Simulation summary

Formula; Space group; Functional; Highest zone-centre line's slope with pressure [cm⁻¹ per GPa]; Highest zone-centre line's Grüneisen parameter; Highest Raman-active line's slope with pressure [cm⁻¹ per GPa]; Least Grüneisen parameter of a zone-centre line above 50 cm⁻¹; Bulk modulus under hydrostatic pressure [GPa]; Highest vibration at Γ, without the longitudinal shift [cm⁻¹]
AgAl5S8; P-4; r2SCAN meta-GGA; 5.28; 0.49; 5.28; -0.31; 50; 530